Simulation summary

Within r²SCAN with HSE06 band edges, antisite barium on the gold sublattice (BaAu) in BaSr₄Au₂O₈ [I4/mmm] (remark: further charges may be stable) is found to have an unpaired-spin count for q = 0 of 1 and an unpaired-spin count for q = -1 of 0.00.
Within r²SCAN with HSE06 band edges, a nickel substitutional on yttrium (NiY) in thortveitite-type Y₂Si₂O₇ is found to have a ZPL energy for electron capture by the 0 charge state of 5.05 eV, a relaxation energy for electron capture in charge state 0 of 0.78 eV, a mean phonon energy E_ph for capture of an electron by the 0 charge state of 82 meV, a Huang–Rhys factor (lower bound) for electron capture in the 0 charge state of 9.6, a classical CC-diagram barrier to nonradiative electron trapping by a defect of charge 0 of 5.84 eV and a luminescence band maximum for radiative capture of an electron by the defect with charge 0 of 4.27 eV.
Within DFT-LDA, Cd₂HgAsI₃ [Pm] is found to have a cell volume per atom of 35.0 A^3/atom.
BaSrMgIn [F4̄3m] was studied in vdW-DF-cx, where its density of states N(E) averaged over approximately E_F ± 0.2 eV equals 0.859 states/eV per atom and its mean Fermi velocity ⟨v_F⟩ equals 3.769 10⁵ m/s.
BaPbAlSbO₆ [F4̄3m] was studied in DFT (r2SCAN), where its E_form equals -2.27 eV/atom.
Ti₃RePt₂ [P4/mmm] was studied in hybrid DFT (HSE06), where its lowest optical phonon frequency at Γ (imaginary shown as negative) equals 75.76 1/cm.
LuYO₂(O₂) [Cm] was studied in hybrid DFT (HSE06), where its calculated band-gap energy equals 5.85 eV.
Within DFT (r2SCAN), ZrZn2Ga [P4/mmm] is found to have a cell volume per atom of 16.4 A^3/atom.
Within r²SCAN+rVV10, AgRuF₇ [P2₁/c] is found to have a 11 component of the elastic stiffness tensor in Voigt notation of 48.8 GPa, a 12 component of the elastic stiffness tensor in Voigt notation of 15.7 GPa, a 13 component of the elastic stiffness tensor in Voigt notation of 22.8 GPa, a 22 component of the elastic stiffness tensor in Voigt notation of 37.8 GPa, a 23 component of the elastic stiffness tensor in Voigt notation of 11.9 GPa and a 33 component of the elastic stiffness tensor in Voigt notation of 46.2 GPa.
Hf₆In₂S [Fm3̄m] was studied in r²SCAN+D3(BJ), where its cell volume per atom equals 21.2 A^3/atom.
K₂CoO₂ [P2₁/c] was studied in r²SCAN+U, where its per-axis rms displacement of K atoms from equilibrium at 298 K equals 0.138 Å, its per-axis rms displacement of Co atoms from equilibrium at 298 K equals 0.116 Å and its per-axis rms displacement of O atoms from equilibrium at 298 K equals 0.137 Å.
Within DFT (r2SCAN), a (312)-oriented Ti₂Si surface [I4/mcm] is found to have a vacuum work function of 3.90 eV.
KY(SeO₄)₂ [C2/m] was studied in DFT (r2SCAN), where its electron effective mass along the b axis equals 0.55 m_0, its electron effective mass at 11° from the a axis equals 0.69 m_0 and its m_e* at 11° from the ab-plane normal equals 0.78 m_0.
Within DFT (r2SCAN), CoNi₂Pt₃ [Cmmm] is found to have a calculated band-gap energy of 0.00 eV.
Within r²SCAN+rVV10, CaPo [Fm3̄m] is found to have an elastic shear modulus of 23.9 GPa, an elastic modulus of 59.0 GPa, a Poisson's ratio ν of 0.23, a crystallographic density D_x of 6.02 g/cm^3, a bulk modulus of 36.9 GPa and an elastic anisotropy index Aᵁ of 0.60. When it is measured, the density is 6.04 g/cm³ (halite type).
Within DFT (r2SCAN), YZrAg [Cmcm] is found to have an average volume of yttrium atoms by Bader partitioning of 17.6 Å3, an average volume of zirconium atoms by Bader partitioning of 24.7 Å3 and an average volume of silver atoms by Bader partitioning of 29.0 Å3.
Ca₂MgO₃ [Immm] was studied in DFT (r2SCAN), where its average volume of calcium atoms by Bader partitioning equals 11.1 Å3, its average volume of magnesium atoms by Bader partitioning equals 5.2 Å3 and its average volume of oxygen atoms by Bader partitioning equals 15.6 Å3.
Within DFT (PBEsol), MoPt₂Cu [P4/mmm] is found to have a cell volume per atom of 14.1 A^3/atom.
Within r²SCAN+rVV10, WMoSe4 [P-6m2] is found to have an energy above the convex hull of 1 meV/atom, an E_coh of 4.89 eV/atom, a crystallographic density D_x of 7.98 g/cm^3 and an E_form (SOC) of -0.671 eV/atom.
LaCuO₃ [Pbcm] (at 600 K) was studied in DFT (r2SCAN), where its intragranular κ_lat along the a axis (grain size 100 nm) equals 2.5 W m⁻¹ K⁻¹, its b-axis κ_ph within one 100 nm crystallite equals 2.7 W m⁻¹ K⁻¹ and its lattice contribution to the thermal conductivity along c within one grain of size 100 nm equals 4.2 W m⁻¹ K⁻¹.
Cs₂NaCo(CN)₆ [P2₁/c] was studied in DFT (r2SCAN), where its per-axis rms displacement of Cs atoms from equilibrium at 298 K equals 0.197 Å, its per-axis rms displacement of Na atoms from equilibrium at 298 K equals 0.142 Å, its per-axis rms displacement of Co atoms from equilibrium at 298 K equals 0.125 Å, its per-axis rms displacement of C atoms from equilibrium at 298 K equals 0.150 Å and its per-axis rms displacement of N atoms from equilibrium at 298 K equals 0.198 Å.
Within r²SCAN+D3(BJ), a phosphorus substitutional on tellurium (PTe) (site 1 of 4) in MgBeCd₂Te₄ [P1] (1 in 16) is found to have a ΔE_sub of 1.63 eV.
Within r²SCAN+rVV10, TaC(100) [Fm3̄m]/MgO(100) [Fm3̄m] is found to have a shortest interatomic distance across the interface of 2.42 Å and an interfacial dipole energy of 0.945 eV.
TlAg₂UCl₈ [P1̄] was studied in r²SCAN+U, where its DOS effective mass m_d* of the conduction band equals 7.9 m_0, its effective density of states in the conduction band at 300 K equals 5.6e+20 cm⁻³, its energy distance to the next-lowest conduction band with the same spin orientation equals 0.00 eV, its energy of the opposite-spin conduction band minimum above the CBM equals 0.49 eV, its hole effective mass equals 3.5 m_0 and its hole DOS mass m_dh equals 4.5 m_0.
FrNa₂AsSe₄ [I4̄2m] (on the lattice of FrNa2AsS4) was studied in r²SCAN+D3(BJ) (remark: without LO-TO splitting), where its ω_max(Γ) equals 311 1/cm.
Within DFT (r2SCAN), Li2EuSiO4 [I-42m] is found to have a fully spin-polarised energy range at the top of the valence band of 4.73 eV and an energy separation between the spin-up and spin-down conduction band minima of 0.19 eV.
Within DFT (r2SCAN), V₆WAl [Amm2] is found to have a minimum V–V interatomic distance of 2.53 Å, a shortest V–W distance of 2.61 Å and a shortest V–Al distance of 2.62 Å.
Within DFT (r2SCAN), ScNiSi₂ [Cmcm] is found to have a 11 component of the elastic stiffness tensor in Voigt notation of 193 GPa, a 12 component of the elastic stiffness tensor in Voigt notation of 99.4 GPa, a 13 component of the elastic stiffness tensor in Voigt notation of 79.2 GPa, a 22 component of the elastic stiffness tensor in Voigt notation of 226 GPa, a 23 component of the elastic stiffness tensor in Voigt notation of 141 GPa and a 33 component of the elastic stiffness tensor in Voigt notation of 238 GPa.
BaSrO2 [R-3m] was studied in hybrid DFT (HSE06), where its calculated band-gap energy equals 4.00 eV.
Be2ZnSe3 [Cc] (+2.4% biaxial strain in the (001) plane) was studied in hybrid DFT (HSE06), where its calculated band-gap energy equals 3.46 eV.
KMnCl₃·2H₂O [P1̄] was studied in hybrid DFT (HSE06), where its calculated band-gap energy equals 5.08 eV.
Y3PO3 [C2/m] was studied in DFT (r2SCAN), where its cell volume per atom equals 17.1 A^3/atom.